DFT results

Hg2P2Se6 (C2/c, no. 15), O_Se defect, site 8f at 0.21 0.11 0.16 | r2SCAN+rVV10 with HSE06 band edges | photoluminescence linewidth at 300 K for recombination of a valence-band hole with the defect in charge state -2: 0.46 eV
SiSe2 (I-42d, no. 122), O_Se defect | r2SCAN+rVV10 with HSE06 band edges | photoluminescence linewidth at 300 K for recombination of a valence-band hole with the defect in charge state -2: 0.43 eV
AgP15 (P-1, no. 2), Si_P defect, site 2i at 0.37 0.55 0.63 | r2SCAN+rVV10 with HSE06 band edges | 300 K emission peak width (FWHM) for capture of a CBM electron by the 0 charge state: 0.20 eV
AlN (Fm-3m), interstitial Al | r2SCAN with HSE06 band edges (remark: further charges may be stable) | photoluminescence linewidth at 300 K for recombination of a valence-band hole with the defect in charge state +2: 0.81 eV
InYF6 (Fm-3m, no. 225), V_F defect | r2SCAN with HSE06 band edges | photoluminescence linewidth at 300 K for recombination of a valence-band hole with the defect in charge state 0: 0.89 eV
fluorite CeO2, Ru_i defect | DD-RSH-CAM | photoluminescence linewidth at 300 K for recombination of a valence-band hole with the defect in charge state +2: 0.56 eV
alpha-AlLiSi2O6, Ti_Al defect | r2SCAN with HSE06 band edges | photoluminescence linewidth at 300 K for recombination of a valence-band hole with the defect in charge state 0: 0.82 eV
LaPS4 (I4_1/acd, no. 142), Zr_La defect, site 8a at 0 0.25 0.38 | r2SCAN+rVV10 with HSE06 band edges | photoluminescence linewidth at 300 K for recombination of a valence-band hole with the defect in charge state 0: 0.40 eV
brookite TiO2 (Pbca), V on Ti's site | r2SCAN with HSE06 band edges | photoluminescence linewidth at 300 K for recombination of a valence-band hole with the defect in charge state 0: 0.59 eV
Ba2MgMoO6 (Fm-3m), interstitial H | r2SCAN with HSE06 band edges (remark: further charges may be stable) | photoluminescence linewidth at 300 K for recombination of a valence-band hole with the defect in charge state 0: 0.63 eV
ZnSiAsP (Cc, no. 9), Si_Zn defect | r2SCAN with HSE06 band edges | photoluminescence linewidth at 300 K for recombination of a valence-band hole with the defect in charge state +1: 0.28 eV
Sr2GeO4 (Fddd, no. 70), N_O defect | r2SCAN with HSE06 band edges | photoluminescence linewidth at 300 K for recombination of a valence-band hole with the defect in charge state -1: 0.62 eV
Sr2DyNbO6 (P21/c), La on Sr's site | r2SCAN with HSE06 band edges (remark: further charges may be stable) | photoluminescence linewidth at 300 K for recombination of a valence-band hole with the defect in charge state 0: 0.65 eV
SnSr6O8 (Fm-3m, no. 225), Al_Sn defect | r2SCAN with HSE06 band edges (remark: further charges may be stable) | 300 K emission peak width (FWHM) for capture of a CBM electron by the 0 charge state: 0.68 eV
Na3BP2 (P2_1/c, no. 14), Be_B defect | r2SCAN with HSE06 band edges (remark: further charges may be stable) | 300 K emission peak width (FWHM) for capture of a CBM electron by the 0 charge state: 0.35 eV
chalcopyrite BeSiAs2 (I-42d), Cr on Be's site | r2SCAN with HSE06 band edges | 300 K emission peak width (FWHM) for capture of a CBM electron by the +1 charge state: 0.19 eV
monoclinic HfO2 (P21/c), In on Hf's site | r2SCAN with HSE06 band edges (remark: further charges may be stable) | 300 K emission peak width (FWHM) for capture of a CBM electron by the 0 charge state: 0.65 eV
Ba2In2O5 (Ima2), N on O's site, site 4b at 0.25 0.63 0.37 | r2SCAN with HSE06 band edges | photoluminescence linewidth at 300 K for recombination of a valence-band hole with the defect in charge state -1: 0.50 eV
Al2SrGeO6 (C2/c, no. 15), V_Sr defect | r2SCAN with HSE06 band edges (remark: further charges may be stable) | 300 K emission peak width (FWHM) for capture of a CBM electron by the -1 charge state: 0.76 eV
MgNa2Si5O12 (P2/c, no. 13), Li_Mg defect | r2SCAN with HSE06 band edges | 300 K emission peak width (FWHM) for capture of a CBM electron by the 0 charge state: 0.91 eV
GaInCu2Te2Se2 (C2, no. 5), Co_Cu defect, site 2b at 0 0.27 0.5 | r2SCAN+rVV10 with HSE06 band edges (remark: further charges may be stable) | 300 K emission peak width (FWHM) for capture of a CBM electron by the +1 charge state: 0.20 eV
Al7GaO12 (R-3, no. 148), Mg_Ga defect | r2SCAN with HSE06 band edges (remark: further charges may be stable) | 300 K emission peak width (FWHM) for capture of a CBM electron by the 0 charge state: 0.80 eV
C (Fd-3m, no. 227), Mg_i defect | r2SCAN with HSE06 band edges (remark: further charges may be stable) | 300 K emission peak width (FWHM) for capture of a CBM electron by the +2 charge state: 0.67 eV
α-BeO, vanadium substituting for Be | HSE06 | photoluminescence linewidth at 300 K for recombination of a valence-band hole with the defect in charge state 0: 0.86 eV
Ba2SiSe4 (P2_1/m, no. 11), N_Se defect, site 4f at 0.01 0.51 0.28 | r2SCAN+rVV10 with HSE06 band edges (remark: further charges may be stable) | 300 K emission peak width (FWHM) for capture of a CBM electron by the 0 charge state: 0.51 eV
zircon (ZrSiO4), V_O defect | r2SCAN with HSE06 band edges (remark: further charges may be stable) | 300 K emission peak width (FWHM) for capture of a CBM electron by the +1 charge state: 0.73 eV
Mg2P2Se6 (R-3, no. 148), I_Se defect | r2SCAN+rVV10 with HSE06 band edges | photoluminescence linewidth at 300 K for recombination of a valence-band hole with the defect in charge state 0: 0.41 eV
MgAs2 (I4_122, no. 98), Ge_As defect | r2SCAN with HSE06 band edges | 300 K emission peak width (FWHM) for capture of a CBM electron by the 0 charge state: 0.32 eV
MgO (Fm-3m), Mn on Mg's site | HSE06 | 300 K emission peak width (FWHM) for capture of a CBM electron by the +1 charge state: 0.92 eV
V2SrO6 (C2/m, no. 12), Sr_i defect | r2SCAN with HSE06 band edges (remark: further charges may be stable; The perfect crystal gains by a distortion that a defect or a carrier set off in another calculation, so it is probably unstable at 0 K, and these numbers are for the undistorted form) | photoluminescence linewidth at 300 K for recombination of a valence-band hole with the defect in charge state +1: 0.64 eV
K3NbSe4 (Pnma), Tm on K's site, site 8d at 0.06 0.55 0.29 | r2SCAN+rVV10 with HSE06 band edges (remark: further charges may be stable) | 300 K emission peak width (FWHM) for capture of a CBM electron by the +2 charge state: 0.39 eV
Mg3ZnO4 (Cm), Li on Mg's site, site 2a at 0.25 0 0.92 | r2SCAN with HSE06 band edges (remark: further charges may be stable) | 300 K emission peak width (FWHM) for capture of a CBM electron by the 0 charge state: 0.66 eV